Simulation summary

Task: estimate the EAM (force field) result for B2 cobalt aluminide.
Answer: unit cell volume 26.15 Å³ and number of formula units Z 1

Q: What does PBE give for Sr4Fe2NiPtO12 (space group I4/mmm)?
A: The unit cell volume (Z = 2) is 474.8 Å³ and the volume per atom is 11.87 Å³.

Q: What does PBEsol give for HgSeTe2Zn2 (space group P3m1, #156)?
A: The unit cell volume (Z = 1) is 169.5 Å³.

Q: What does HISS give for AlAs2Ga4Sb3 (space group Imm2, #44)?
A: The unit cell volume is 518.8 Å³ and the number of formula units Z is 2.

Q: What does r2SCAN give for Fe2Mn5Pt7 (space group P4/mmm, #123) (remark: not the ground state)?
A: The unit cell volume (14 atoms) is 207.7 Å³.

Task: estimate the r2SCAN result for B6Be2Nb3Ti (space group P6/mmm, #191).
Answer: unit cell volume (12 atoms) 113.3 Å³

Q: What does r2SCAN give for B3CrNb (space group Cmcm, #63)?
A: The unit cell volume (20 atoms) is 181.8 Å³.

Task: estimate the PET-OMat-S (machine-learned potential) result for AlN3Sc2 (space group Immm, #71).
Answer: unit cell volume 127.2 Å³ and number of atoms in the cell 12

Q: What does LDA give for Cu2O4Si (space group I-42m, #121)?
A: The unit cell volume is 149.2 Å³, the number of formula units Z is 2 and the volume per atom is 10.66 Å³.

Q: What does PBEsol give for 413 MAX phase AlN3Ti4?
A: The unit cell volume is 176.8 Å³, the number of atoms in the cell is 16 and the volume per atom is 11.05 Å³.

Task: estimate the PET-OMAD-S (machine-learned potential) result for BrCs4I3 (space group Im-3m, #229).
Answer: unit cell volume 702.6 Å³ and number of atoms in the cell 16

Q: What does PBEsol+D3(BJ) give for CdSnO3 (space group R32)?
A: The unit cell volume (hexagonal axes) is 387.1 Å³ and the number of formula units Z is 6.

Task: estimate the r2SCAN result for LaMgSi (space group P63/mmc, #194).
Answer: unit cell volume 151.4 Å³ and number of formula units Z 2

Q: What does optPBE-vdW give for AlAs3GaIn2P (space group Cm, #8)?
A: The unit cell volume is 415.6 Å³ and the number of formula units Z is 2.

Task: estimate the r2SCAN result for Mo5Ta3 (space group Immm, #71).
Answer: unit cell volume 262.2 Å³, number of formula units Z 2 and volume per atom 16.39 Å³

Task: estimate the MACE-MPA-0 (machine-learned potential) result for MoSi4Ti (space group F222, #22).
Answer: unit cell volume (Z = 4) 329.5 Å³

Q: What does MS2 give for LiPtSnY (space group F-43m, #216)?
A: The unit cell volume is 296.2 Å³ and the number of formula units Z is 4.

Task: estimate the r2SCAN result for Pb4SSe3 (space group C2/m, #12).
Answer: unit cell volume 459.9 Å³, number of atoms in the cell 16 and volume per atom 28.75 Å³

Task: estimate the MACE-MPA-0 (machine-learned potential) result for layered perovskite potassium tetrafluoronickelate(II) (remark: not the ground state).
Answer: unit cell volume (14 atoms) 221.6 Å³

Q: What does HSE06 give for Ge6Ta2Zr (space group C222, #21)?
A: The unit cell volume is 297.1 Å³ and the number of formula units Z is 2.

Q: What does HSE03 give for Al3CuLa3Si2 (space group P-62m, #189)?
A: The unit cell volume is 198.8 Å³ and the number of atoms in the cell is 9.

Task: estimate the PET-MAD-S 1.6 (machine-learned potential) result for BaPdSb2Zn (space group P4/nmm, #129).
Answer: unit cell volume (Z = 2) 252.6 Å³ and volume per atom 25.26 Å³

Q: What does LDA give for BInSb2 (space group R3m, #160)?
A: The unit cell volume (hexagonal axes, Z = 3) is 300.3 Å³ and the volume per atom is 25.03 Å³.

Task: estimate the r²SCAN+rVV10 result for GaRhSr2 (space group R3m, #160).
Answer: unit cell volume (hexagonal axes, Z = 3) 388.8 Å³